Computed values

Calculations on holes in TmBi2O4Cl (space group P4/mmm) with HSE06 yield a Seebeck coefficient at 600 K (doping 1e+18 per cm³) of 663 μV/K, a Seebeck coefficient at 600 K (doping 1e+19 per cm³) of 465 μV/K, a Seebeck coefficient at 600 K (doping 1e+20 per cm³) of 273 μV/K and a Seebeck coefficient at 600 K (doping 1e+21 per cm³) of 123 μV/K.
With r²SCAN with HSE06 band edges, we obtain for F incorporated on the Se sublattice (F_Se) in La2Ag2O2TeSe (space group P4mm) (in the growth limit that most favours this defect) a formation energy with Fermi level in mid gap of 2.19 eV.
With r²SCAN, we obtain for Sr2Pt4InAl3 (space group P-4m2) a unscreened plasma energy of free electrons of 5.00 eV, a least unscreened plasma energy over polarisations of 3.51 eV, a lowest plasmon of 12.08 eV, a plasmonic quality −ε1/ε2 at 633 nm of 0.90, a sunlight absorbed by an opaque piece of 31 % and a daylight through a 10 nm film of 34 %.
Calculations on La3AuAl3 (space group C2/m) with r²SCAN yield a shear modulus of 20.3 GPa, a Young's modulus of 53.8 GPa, a Poisson ratio of 0.32, a density of 6.12 g/cm³, a hydrostatic bulk modulus of 48.2 GPa and a universal anisotropy index of 1.8.
Calculations on K2Sn2Si2O7 (space group P-3m1) with r²SCAN (remark: without LO-TO splitting) yield a highest zone-center phonon frequency of 1065 cm-1.
With r²SCAN, we obtain for 1:2 ordered perovskite Ba3CaTa2O9 a nearest neighbours (Ta–O) of 1.91 Å, a nearest neighbours (Ca–O) of 2.27 Å and a nearest neighbours (Ba–O) of 2.92 Å.
Calculations on CdBiP (space group C2) with PBEsol yield a formation energy of 0.06 eV/atom.
Calculations on BaWF6 (space group Fm-3m) (uniaxial strain ε = +2% along [001]) with SevenNet-l3i5 (machine-learned potential) yield a lowest optical phonon at the zone centre (negative if imaginary) of 24.29 cm⁻¹.
With r²SCAN, we obtain for Sr2Y2Sn2O (space group I4/mmm) a nearest neighbours (Y–O) of 2.38 Å, a nearest neighbours (Sr–O) of 2.99 Å and a nearest neighbours (Y–Sn) of 3.24 Å.
Calculations on a film with its surfaces parallel to the (100) planes of ZrTiAs (≈8 Å thick, Ti → Sc substitution at the outermost Ti sites) with PBEsol yield a mean distance to the nearest neighbour of 2.701 Å, a height between the outermost atoms of 6.345 Å and a distance from a replaced site to the nearest atom of the rest of the film of 2.719 Å.
With r²SCAN, we obtain for Ti4IrZn3 (space group P4/mmm) a volume of 15.1 Å³/atom.
With r²SCAN, we obtain for VCo2Ni(10-11) (space group R-3m) (2 Ni termination above 2 Co) a work function of 4.76 eV.
With r²SCAN, we obtain for Sc8Ge3Te4Se (space group R-3m) a field gradient Vzz (Ge) of 0.72 ×10²¹ V/m², a field gradient's asymmetry (Ge) of 0.06, a quadrupole coupling size (Ge) of 3.43 MHz, a highest NQR line (Ge) of 0.571 MHz, a field gradient Vzz (Se) of -0.81 ×10²¹ V/m² and a field gradient's asymmetry (Se) of 0.00.
With r²SCAN, we obtain for BeZn2CdS4 (space group P-42m) a density of 4.055 g/cm³, a mean distance to the nearest neighbour of 2.246 Å, a lattice constant a of 5.414 Å, a lattice constant c of 5.314 Å, a mean distance from Cd to its 4 nearest neighbours of 2.491 Å and a mean distance from Zn to its 4 nearest neighbours of 2.349 Å.
With r²SCAN+U+rVV10 and HSE06, we obtain for C4H6NiO6 (space group P2_1/c) a highest polar longitudinal frequency of 3220 cm-1.
Calculations on PtSnSe (space group Pca2_1) with r²SCAN yield an electron Frohlich coupling of 0.130, an electron polaron binding of 2.6 meV, an electron polaron mass of 0.17 m_e and a mean longitudinal polar phonon of 20 meV.